## K3Ag2CrF9 in P-3m1
r2SCAN+U results
E_hull: 22 meV per atom
N(EF): 0.19 per eV per atom
bare linear specific-heat coefficient γb: 6.6 mJ/(mol K²)
crystal density: 3.93 g/cm³

## KAl(BH₄)₄ in No. 70
DFT (r2SCAN) results
molar heat capacity at constant volume at 50 K: 48 J/(mol K)
molar heat capacity at constant volume at 100 K: 97 J/(mol K)
molar heat capacity at constant volume at 200 K: 165 J/(mol K)
molar heat capacity at constant volume at 298 K: 218 J/(mol K)
molar heat capacity at constant volume at 600 K: 334 J/(mol K)
molar heat capacity at constant volume at 1000 K: 427 J/(mol K)

## Sc₃CuAl₂ in No. 123
DFT (r2SCAN) results
E_hull: 27 meV per atom
E_coh per atom: 4.27 eV/atom
N(EF): 0.57 per eV per atom
bare linear specific-heat coefficient γb: 8.04 mJ/(mol K²)
crystal density: 3.76 g/cm³

## NbMn in No. 221
PBEsol+DMFT results
Sommerfeld coefficient γ: 1.910 mJ/(mol K²)

## TaVSi₂P₂ in No. 99, lattice fixed to that of TaVSi₂As₂
PBEsol+DMFT results
Sommerfeld coefficient γ: 4.746 mJ/(mol K²)

## Sr2Zn2Si in C2/m
DFT (r2SCAN) results
E_hull: 38 meV per atom
E_coh per atom: 2.60 eV/atom
N(EF): 0.41 per eV per atom
bare linear specific-heat coefficient γb: 4.85 mJ/(mol K²)
crystal density: 4.17 g/cm³

## Zr₁₀CrW in No. 2, under biaxial strain of -1.6% in the (001) plane
PBEsol+DMFT results
Sommerfeld coefficient γ: 43.73 mJ/(mol K²)

## Bi6OsO12 in R-3
DFT (r2SCAN) results
E_hull: 9 meV per atom
E_coh per atom: 4.20 eV/atom
N(EF): 0.14 per eV per atom
bare linear specific-heat coefficient γb: 6.5 mJ/(mol K²)
crystal density: 9.38 g/cm³
E_form (SOC): -1.111 eV/atom

## Sc₅As₄Se in No. 87
r2SCAN+rVV10, harmonic, at constant volume results
harmonic phonon specific heat Cph at 298 K using the r2SCAN functional: 232 J/(mol K)

## Nb₆RhAl in No. 200
DFT (r2SCAN) results
E_hull: 12 meV per atom
E_coh per atom: 6.24 eV/atom
N(EF): 0.95 per eV per atom
bare linear specific-heat coefficient γb: 17.92 mJ/(mol K²)
crystal density: 8.30 g/cm³

## BiPdPtO₆ in No. 163
DFT (r2SCAN) results
E_hull: 39 meV per atom
E_coh per atom: 3.97 eV/atom
N(EF): 0.23 per eV per atom
bare linear specific-heat coefficient γb: 4.86 mJ/(mol K²)
crystal density: 9.00 g/cm³
E_form (SOC): -0.694 eV/atom

## La₃Ni₂Sn₃ in No. 63
DFT (r2SCAN) results
E_hull: 19 meV per atom
E_coh per atom: 4.56 eV/atom
N(EF): 0.42 per eV per atom
bare linear specific-heat coefficient γb: 7.84 mJ/(mol K²)
crystal density: 7.34 g/cm³
E_form (SOC): -0.704 eV/atom

## BaBiO(AsO₄) in No. 2
DFT (r2SCAN) results
molar heat capacity at constant volume at 50 K: 44.8 J/(mol K)
molar heat capacity at constant volume at 100 K: 85.6 J/(mol K)
molar heat capacity at constant volume at 200 K: 132.8 J/(mol K)
molar heat capacity at constant volume at 298 K: 157.6 J/(mol K)
molar heat capacity at constant volume at 600 K: 185.6 J/(mol K)
molar heat capacity at constant volume at 1000 K: 194.4 J/(mol K)

## Co₃PtNi₂ in No. 141, +2.4% biaxial strain parallel to (001), zero out-of-plane strain
PBEsol+DMFT results
Sommerfeld coefficient γ: 178.92 mJ/(mol K²)

## Zr₃Cr₂Ga₆ in No. 59
DFT (r2SCAN) results
E_hull: 27 meV per atom
E_coh per atom: 4.23 eV/atom
N(EF): 0.51 per eV per atom
bare linear specific-heat coefficient γb: 13.1 mJ/(mol K²)
crystal density: 7.02 g/cm³

## Au₃O₄ in No. 14
DFT (r2SCAN) results
molar heat capacity at constant volume at 50 K: 38.5 J/(mol K)
molar heat capacity at constant volume at 100 K: 70.0 J/(mol K)
molar heat capacity at constant volume at 200 K: 116.2 J/(mol K)
molar heat capacity at constant volume at 298 K: 141.4 J/(mol K)
molar heat capacity at constant volume at 600 K: 164.5 J/(mol K)
molar heat capacity at constant volume at 1000 K: 170.8 J/(mol K)

## VWO4 in I41md
PBEsol+DMFT results
Sommerfeld coefficient γ: 9.966 mJ/(mol K²)

## ZrV₂S₄Se₂ in No. 164, -2.25% biaxial strain parallel to (0001), zero out-of-plane strain
PBEsol+DMFT results
Sommerfeld coefficient γ: 39.465 mJ/(mol K²)

## CaScGa in P4/nmm
DFT (r2SCAN) results
E_hull: 43 meV per atom
E_coh per atom: 3.44 eV/atom
N(EF): 0.14 per eV per atom
bare linear specific-heat coefficient γb: 0.96 mJ/(mol K²)
crystal density: 3.26 g/cm³

## La₂FeSbO₇ in No. 74
r2SCAN+U results
S_vib(50 K): 16 J/(mol K)
S_vib(100 K): 58 J/(mol K)
S_vib(200 K): 152 J/(mol K)
S_vib(298 K): 232 J/(mol K)
S_vib(600 K): 400 J/(mol K)
S_vib(1000 K): 536 J/(mol K)

## MgSc₂O₄ in No. 227
DFT (r2SCAN) results
S_vib(50 K): 2.8 J/(mol K)
S_vib(100 K): 16.1 J/(mol K)
S_vib(200 K): 62.3 J/(mol K)
S_vib(298 K): 108.5 J/(mol K)
S_vib(600 K): 212.8 J/(mol K)
S_vib(1000 K): 297.5 J/(mol K)

## AcNi₃Cu₂ in No. 191
DFT (r2SCAN) results
E_hull: 0.0 meV per atom
E_coh per atom: 4.37 eV/atom
N(EF): 0.55 per eV per atom
bare linear specific-heat coefficient γb: 7.74 mJ/(mol K²)
crystal density: 9.75 g/cm³
E_form (SOC): -0.170 eV/atom

## Y6Mg23S in Fm-3m
DFT (r2SCAN) results
E_hull: 0.0 meV per atom
E_coh per atom: 2.47 eV/atom
N(EF): 0.59 per eV per atom
bare linear specific-heat coefficient γb: 41.4 mJ/(mol K²)
crystal density: 2.59 g/cm³

## MgZr₂Sn in No. 123
DFT (PBEsol) results
min. optical phonon freq. at Γ (imag. as negative): 134.6 cm⁻¹
mean linear expansion coefficient α at room temperature: 10.13 ppm/°C
Grüneisen constant γ at room temperature: 1.499
constant-pressure heat capacity at room temperature: 97.88 J/(mol K)
entropy (298.15 K): 138.60 J/(mol K)

## FeB-type titanium monosilicide (TiSi) in No. 62, under biaxial strain of +1% in the (001) plane
PBEsol+DMFT results
Sommerfeld coefficient γ: 1.274 mJ/(mol K²)

## Sc₄Pd₂CuGa in No. 166
DFT (r2SCAN) results
E_hull: 15 meV per atom
E_coh per atom: 4.57 eV/atom
N(EF): 0.57 per eV per atom
bare linear specific-heat coefficient γb: 10.64 mJ/(mol K²)
crystal density: 6.09 g/cm³

## LaMgGa₂Al₂ in No. 164
DFT (r2SCAN) results
E_hull: 30 meV per atom
E_coh per atom: 3.52 eV/atom
N(EF): 0.32 per eV per atom
bare linear specific-heat coefficient γb: 4.50 mJ/(mol K²)
crystal density: 4.78 g/cm³

## Sc₆Co₅Ga in No. 71
DFT (r2SCAN) results
E_hull: 13 meV per atom
E_coh per atom: 4.58 eV/atom
N(EF): 0.45 per eV per atom
bare linear specific-heat coefficient γb: 12.7 mJ/(mol K²)
crystal density: 5.38 g/cm³

## Zn2Sc2O5 in R3m
r2SCAN, quasi-harmonic to first order, at constant pressure, with the electrons' part, if any results
r2SCAN isobaric heat capacity at room temperature: 178.2 J/(mol K)

## Hf₂TcZn in No. 225
ab initio molecular dynamics (r2SCAN, at a learned potential's melting point) results
enthalpy of fusion from ab initio molecular dynamics: 122.0 kJ/mol
volume change on melting: 5.9 %
volume of the solid at the calculated melting point from ab initio molecular dynamics: 18.39 Å^3/atom
mass density of the liquid phase from first-principles molecular dynamics at the computed melting point: 11.09 g/cm³
atom-averaged self-diffusivity of the melt at the predicted melting point from first-principles molecular dynamics: 0.8 10⁻⁵ cm²/s
DFT-MD melt DOS(EF) at the computed melting point: 0.79 per eV and atom

## Sr2PtInO6 in Fm-3m
DFT (r2SCAN) results
E_hull: 56 meV per atom
E_coh per atom: 4.78 eV/atom
N(EF): 0.38 per eV per atom
bare linear specific-heat coefficient γb: 9.1 mJ/(mol K²)
crystal density: 7.27 g/cm³
E_form (SOC): -1.931 eV/atom

## PtB in P-1
DFT (r2SCAN) results
E_hull: 62 meV per atom
E_coh per atom: 6.09 eV/atom
N(EF): 0.20 per eV per atom
bare linear specific-heat coefficient γb: 0.94 mJ/(mol K²)
crystal density: 14.55 g/cm³
E_form (SOC): -0.133 eV/atom
experiment: PtB (hexagonal, P63/mmc): density = 17.25 g/cm³ (theoretical density)